DFT results

According to r2SCAN+U+rVV10, tetragonal FeCuCl4 (space group P-42c, #112) has a volume of the unit cell of 281.6 Å³ and a number of formula units Z of 2.
According to HSE06+D3(BJ), orthorhombic AgF2 (space group Cmce, #64) has a volume of the unit cell (12 atoms) of 173.8 Å³.
At the DFT (r2SCAN) level, tetragonal Be2NaRbF6 (space group I4/mmm, #139) shows a volume of the unit cell (40 atoms) of 577.2 Å³.
According to DFT-PBEsol, BaAg2Sb2 (space group P4/nmm) has a volume of the unit cell of 261.1 Å³ and a number of atoms in the cell of 10.
At the DFT (r2SCAN) level, monoclinic Ta4Ba5O14 (space group C2/m, #12) shows a volume of the unit cell of 695.1 Å³, a number of formula units Z of 2 and a volume per atom of 15.11 Å³.
According to PET-OMat-S (machine-learned potential), tetragonal LiKSe (space group P4/nmm, #129) has a volume of the unit cell of 149.6 Å³ and a number of formula units Z of 2.
According to DFT-PBEsol, trigonal HgZnSeTe (space group P3m1, #156) has a volume of the unit cell of 339.9 Å³ and a number of formula units Z of 3.
According to DFT (LDA), cubic GaCr3 (space group Pm-3n, #223) has a volume of the unit cell of 90.76 Å³, a number of atoms in the cell of 8 and a volume per atom of 11.34 Å³.
At the DFT-PBE level, cubic Fe3Si (space group Pm-3m, #221) shows a volume of the unit cell (Z = 1) of 45.57 Å³.
At the DFT (r2SCAN) level, rhombohedral Nb2HTe4 (space group R3m, #160) shows a volume of the unit cell (hexagonal axes, 21 atoms) of 522.3 Å³ and a volume per atom of 24.87 Å³.
At the DFT (r2SCAN) level, ZnPt(CN)4 (space group P42/mcm) shows a volume of the unit cell of 385.4 Å³, a number of formula units Z of 2 and a volume per atom of 19.27 Å³.
According to hybrid DFT (HSE06), orthorhombic SiGe (space group I212121, #24) has a volume of the unit cell of 342.5 Å³ and a number of formula units Z of 8.
At the DFT (r2SCAN) level, orthorhombic In6Sb2Se3S (space group Amm2, #38) shows a volume of the unit cell of 619.5 Å³ and a number of atoms in the cell of 24.
At the DFT (r2SCAN) level, BaTi3Bi4 (space group Fmmm) shows a volume of the unit cell (Z = 8) of 1704 Å³.
At the PET-OMat-S (machine-learned potential) level, HfRuNiAl (space group F-43m) shows a volume of the unit cell of 236.8 Å³ and a number of atoms in the cell of 16.
At the DFT (r2SCAN) level, trigonal Au3CsTe2 (space group P-3m1, #164) shows a volume of the unit cell of 214.9 Å³, a number of formula units Z of 1 and a volume per atom of 35.82 Å³.
According to DFT (r2SCAN), ZrCdZn (space group P63/mmc) has a volume of the unit cell of 114.7 Å³, a number of atoms in the cell of 6 and a volume per atom of 19.12 Å³.
At the DFT (r2SCAN) level, B11 AgTi (space group P4/nmm, #129) shows a volume of the unit cell (Z = 2) of 68.52 Å³.
At the r2SCAN+rVV10 level, tetragonal GdLaO2I2 (space group P4mm, #99) shows a volume of the unit cell of 151.3 Å³ and a number of formula units Z of 1.
According to r2SCAN+rVV10, Zn4SiTe6 (space group C222) has a volume of the unit cell of 1923 Å³ and a number of formula units Z of 6.
According to DFT (r2SCAN), GaCrSnO6 (space group P42nm) has a volume of the unit cell of 187.2 Å³, a number of formula units Z of 2 and a volume per atom of 10.40 Å³.
At the DFT-PBE level, trigonal SnGeSi4 (space group P3m1, #156) shows a volume of the unit cell (6 atoms) of 139.8 Å³.
At the DFT-PBEsol level, tetragonal Ti2PbSrO6 (space group I4mm, #107) shows a volume of the unit cell (20 atoms) of 242.4 Å³ and a volume per atom of 12.12 Å³.
According to DFT (r2SCAN), tetragonal TaB2 (space group I41/amd, #141) has a volume of the unit cell of 109.2 Å³, a number of atoms in the cell of 12 and a volume per atom of 9.100 Å³.